At the r²SCAN level, Li2MgIn in Fm-3m shows a ⟨v_F²⟩^(1/2) of 1.06 ×10⁶ m/s, a logarithmic average phonon frequency ω_log of 15 meV, a root-mean-square phonon energy ħω_2 weighted by electron–phonon coupling of 24 meV, a λ⟨ω²⟩ of 210 meV², a phonon energy ħω where cumulative λ(ω) reaches λ/2 of 11 meV and an energy of the highest-frequency phonon mode of 45 meV.